Computed values

crystal, symmetry, method, compression modulus [GPa]
Sm2Fe2O3Se2, "I4/mmm, tetragonal", r²SCAN, 92